DFT results

Formula	Space group	System	Functional	Remark	Result	experiment
tetragonal zinc aluminum selenide	P-42m	-	r2SCAN meta-GGA	-	bandgap pressure coefficient αP 109 meV/GPa; computed bandgap volume deformation potential αV -5.49 eV; computed rate of change of the minimum vertical gap with the natural logarithm of volume -5.57 eV; bulk modulus B 50.2 GPa	ZnAl2Se4 (defect chalcopyrite, I-4): bulk modulus 43.7 GPa (second-order Birch-Murnaghan fit, high-pressure X-ray diffraction)
Ga0.0625In0.9375As/Al0.75In0.25As heterojunction, strained to AlAs0.375Sb0.625 (001)	-	-	HSE06+SOC	-	conduction band discontinuity ΔEc (positive if higher in Al0.75In0.25As) 0.999 eV; valence band discontinuity ΔEv (positive if higher in Ga0.0625In0.9375As) 0.282 eV; computed Eg(In0.9375Ga0.0625As) 0.334 eV; computed Eg(In0.25Al0.75As) 1.61 eV	-
monoclinic Ba2GeAsP	P2_1/m	-	r2SCAN+rVV10	-	distance between the nearest germanium and arsenic atoms 2.42 Å; distance between the nearest germanium and phosphorus atoms 2.47 Å; distance between the nearest barium and phosphorus atoms 3.20 Å; distance between the nearest barium and germanium atoms 3.31 Å	-
cubic ScTiCuZn intermetallic	F-43m	-	r2SCAN meta-GGA	-	spectral reflectance R(λ) at 450 nm 37 %; spectral reflectance R(λ) at 550 nm 37 %; spectral reflectance R(λ) at 633 nm 51 %; spectral reflectance R(λ) at 650 nm 53 %	-
monoclinic calcium orthotellurate	P2_1/c	interstitial hydrogen atom	r2SCAN with HSE06 band edges	-	no-phonon line energy for hole trapping by the defect in charge state -1 3.78 eV; lattice relaxation energy for hole capture by the -1 charge state 1.28 eV; ⟨ħω⟩ (h⁺ capture, initial q = -1) 68 meV; Huang–Rhys factor (lower bound) for hole capture in the -1 charge state 19.0; classical nonradiative hole-trapping barrier (defect charge -1 before capture) 1.22 eV; Eem (radiative h⁺ capture, initial charge -1) 2.50 eV	-
MgPdCuGe	F-43m	-	SCAN	-	formation energy from the elements -0.38 eV per atom	-
trigonal ordered Sr0.5Ca0.5MgSi	P-3m1	-	r2SCAN meta-GGA	-	unscreened Drude plasma frequency ħω_p 1.64 eV; unscreened plasma energy (minimum over polarisation directions) 1.54 eV; lowest plasmon energy 12.45 eV; interband absorption edge 0.65 eV; solar-weighted absorptance of an optically thick sample 54 %; T_vis of a 10 nm film 18 %	-
orthorhombic LiIr5Be6 intermetallic	Immm	193Ir Mössbauer spectroscopy	r2SCAN meta-GGA	-	site-averaged isomer shift δIS (rel. to Ir metal) -0.04 mm/s	-
orthorhombic Ho(TeO3)Cl	Pnma	-	r2SCAN meta-GGA	-	static dielectric constant 9.6	-
La11Co4Ga9	Cmmm	-	r2SCAN meta-GGA	-	electronic DOS at the Fermi energy 0.66 per eV per atom	-
ScZr3Zn8	R3m	-	r2SCAN meta-GGA	-	electronic DOS at the Fermi energy 0.35 per eV per atom	-
Be_Ge or Be_Si at the interface between Si and the Si0.75Ge0.25(001) substrate	-	1.66×10¹⁴ cm⁻²	HSE06 hybrid DFT	the alloy is an ordered stand-in	bulk-to-interface segregation energy ΔE_seg (Si0.75Ge0.25 bulk reference) 0.00 eV; energy of segregation from the silicon interior to the interface -0.31 eV; energy of transfer from bulk Si0.75Ge0.25 to bulk silicon 0.32 eV	-
tetragonal chromium iron platinum nitride (CrFe2PtN)	P4/mmm	-	r2SCAN meta-GGA	-	elastic stiffness C11 302 GPa; elastic stiffness C12 156 GPa; elastic stiffness C13 86.4 GPa; elastic stiffness C33 378 GPa; elastic stiffness C44 85.1 GPa; elastic stiffness C66 22.5 GPa	-
Li3Tl3MgBr8	R-3m	-	r2SCAN+rVV10	-	EFG tensor eigenvalue Vzz for Li 0.012 ×10²¹ V/m²; Li-site field-gradient asymmetry parameter 0.81; abs(CQ) for Li 0.011 MHz; highest-frequency Li NQR line 0.006 MHz; EFG tensor eigenvalue Vzz for Tl -9.73 ×10²¹ V/m²; Tl-site field-gradient asymmetry parameter 0.08	-
PtS	P42/m	-4.5% uniaxial strain along [110], other dimensions held	PET-MAD-S 1.6 (machine-learned potential)	-	lowest ω_opt(Γ) (< 0 if imaginary) 86.39 cm^-1	-
monoclinic barium stannate	P2_1/c	-	r2SCAN shifted to the HSE06 gap	-	refractive index at 589 nm at 21° to the c axis 1.97; refractive index along the b axis at 589 nm 2.00; 589 nm refractive index along an indicatrix axis inclined at 14° to a 2.01	BaSnO3 (cubic perovskite, Pm-3m): refractive index 2.2 (single crystal, at 400 nm)